crystal; symmetry; theory; formation energy [eV/atom]
HfZr₅GaSb₂; Amm2, No. 38; DFT-PBEsol; -0.69
CaY₂Rh₃; P4/mmm, No. 123; DFT-r2SCAN; -0.72